Computed values

Ca3Mg4Y [P4/mmm] was studied in DFT-r2SCAN, where its unit cell volume (Z = 1) equals 242.8 Å³.
Within SevenNet-l3i5 (machine-learned potential), La2PbHfO6 [R-3] is found to have a unit cell volume (hexagonal axes) of 500.7 Å³ and a number of formula units Z of 3.
Within MACE-MPA-0+D3(BJ) (machine-learned potential), hexagonal GeO2 is found to have a unit cell volume of 123.9 Å³, a number of formula units Z of 3 and a volume per atom of 13.77 Å³.
Within DFT-PBE, Hg2STe [P4/mmm] is found to have a unit cell volume (4 atoms) of 102.2 Å³.